{"compound": "Sc3HfZn4", "space_group": "P4/mmm", "method": "DFT-r2SCAN", "worst-axis ρ_0λ [×10⁻¹⁶ Ω m²]": 27.1}